DFT results

| Formula | Space group | Method | Net moment [μB/formula unit] |
|---|---|---|---|
| Hf2Nb2Fe4Ge3Si4 | Cmm2, #35 | DFT-r2SCAN | 0.00 |